According to PET-OMat-S (machine-learned potential), GeHfIrLi in F-43m, No. 216 has a lowest q = 0 optical phonon frequency ν_opt (minus sign if imaginary) of 153.5 cm^-1. At the r²SCAN level, Ga2Al3P2Sb3 in R3m shows a lowest q = 0 optical phonon frequency ν_opt (minus sign if imaginary) of 38.56 cm^-1.